Calculated properties

DFT-PBEsol predicts that tetragonal Fe3Pt4Ni [#139] has a volume of the unit cell of 212.5 Å³ and a number of atoms in the cell of 16.
DFT-r2SCAN gives tetragonal Mg2NbN3 [#136] a conventional cell volume of 385.9 Å³, a number of atoms in the cell of 24 and a volume per atom of 16.08 Å³.
DFT-PBEsol predicts that tetragonal digallium pentatelluride [#87] has a volume of the conventional unit cell (Z = 2) of 419.1 Å³.
PET-MAD-S 1.6 (machine-learned potential) gives tetragonal strontium zirconate [#140] a volume of the conventional unit cell (Z = 4) of 277.6 Å³.
DFT-r2SCAN gives orthorhombic Ir3Co4 [#44] (remark: not the ground state; doubtful) a unit-cell volume of 174.8 Å³ and a number of atoms in the cell of 14.
N12 predicts that Ti2SiO [R3m] has a conventional cell volume (hexagonal axes, Z = 3) of 142.7 Å³.
DFT-HSE06 gives Cr5O12 [R-3c] a volume of the conventional unit cell (hexagonal axes) of 1532 Å³ and a number of atoms in the cell of 102.
PET-OMat-S (machine-learned potential) predicts that monoclinic NbReSi4 [#12] has a volume of the conventional unit cell of 166.9 Å³ and a number of atoms in the cell of 12.
DFT-r2SCAN predicts that orthorhombic Ag2GeS3 [#36] has a volume of the conventional unit cell (Z = 4) of 535.2 Å³ and a volume per atom of 22.30 Å³.
DFT-PBEsol gives CrTaC2 [P4/mmm] a unit-cell volume of 39.96 Å³ and a number of atoms in the cell of 4.
r²SCAN+D4 predicts that LiSe [P63/mmc] has a volume of the conventional unit cell (4 atoms) of 76.64 Å³.
DFT-r2SCAN gives Mn4Pd15Au [P4/mmm] a cell volume V (20 atoms) of 300.0 Å³.
PBEsol+D3(BJ)+U predicts that rhombohedral Be2Zn2Se3Te [#160] has a cell volume (hexagonal axes) of 482.0 Å³ and a number of atoms in the cell of 24.
MS2 gives orthorhombic Zn7GaCrSn3ON11 [#31] a unit cell volume of 597.1 Å³, a number of atoms in the cell of 48 and a volume per atom of 12.44 Å³.
B3LYP gives rutile hafnium oxide a unit cell volume (6 atoms) of 77.10 Å³.
PET-OMat-S (machine-learned potential) gives hexagonal DyH3O3 [P63/m] a volume of the unit cell (Z = 2) of 122.9 Å³.
DFT-PBE gives Rb2PdH4 [P42/mnm] a volume of the unit cell (14 atoms) of 305.9 Å³.
DFT-HSE06 predicts that monoclinic NaYMnWO6 [#4] has a volume of the unit cell of 237.4 Å³, a number of atoms in the cell of 20 and a volume per atom of 11.87 Å³.
DFT-r2SCAN gives tetragonal Cu5O [#139] a volume of the unit cell (24 atoms) of 272.9 Å³.
LAK gives Sb2AlAs3 [I-4m2] a volume of the conventional unit cell (Z = 2) of 361.6 Å³.
SevenNet-l3i5 (machine-learned potential) predicts that C40 tantalum disilicide has a volume of the conventional unit cell of 132.1 Å³ and a number of atoms in the cell of 9.
DFT-PBE predicts that wurtzite BP [P63mc] has a volume of the conventional unit cell (4 atoms) of 47.83 Å³.
DFT-HSE06 predicts that LiCuTiO3 [R3c] has a unit cell volume (hexagonal axes) of 340.6 Å³, a number of atoms in the cell of 36 and a volume per atom of 9.460 Å³.
N12 predicts that tetragonal AgZn3 [#139] has a unit-cell volume of 119.8 Å³, a number of atoms in the cell of 8 and a volume per atom of 14.98 Å³.
r²SCAN+U predicts that Cu3NiO5 [P-1] has a volume of the conventional unit cell (Z = 2) of 190.8 Å³.
DFT (LDA) gives monoclinic PtBrCl [#9] a cell volume of 267.6 Å³ and a number of atoms in the cell of 12.
optB86b-vdW gives triclinic PdTe2Cl6 [#2] a volume of the conventional unit cell (9 atoms) of 257.8 Å³.
DFT-r2SCAN gives monoclinic Ba2HfSe4 [#11] a conventional cell volume (Z = 2) of 473.4 Å³ and a volume per atom of 33.81 Å³.
r²SCAN+D4 predicts that wurtzite indium nitride has a unit-cell volume of 61.85 Å³, a number of atoms in the cell of 4 and a volume per atom of 15.46 Å³.
DFT-r2SCAN gives orthorhombic Sc2SbS [#62] a unit cell volume (16 atoms) of 354.8 Å³.
MACE-MPA-0 (machine-learned potential) gives FePd2Cu [P4/mmm] a cell volume (Z = 1) of 55.64 Å³.
MACE-MPA-0 (machine-learned potential) predicts that trigonal platinum dibismuthide [#157] has a unit cell volume of 244.7 Å³ and a number of atoms in the cell of 9.